{"compound": "Co4Al13", "space_group": "C2/m", "method": "r²SCAN", "volume of the conventional unit cell (Z = 2) [Å³]": 473.6}
{"compound": "CoAgCu2", "space_group": "R3m", "method": "PBEsol", "volume of the conventional unit cell (hexagonal axes, Z = 3) [Å³]": 151.3}
{"compound": "Nb5Si3", "space_group": "I4/mcm", "method": "MACE-MPA-0 (machine-learned potential)", "volume of the conventional unit cell (32 atoms) [Å³]": 516.0}
{"compound": "Zr2IBr3", "space_group": "Cm", "method": "r²SCAN+rVV10", "volume of the conventional unit cell [Å³]": 332.6, "number of formula units Z": 2}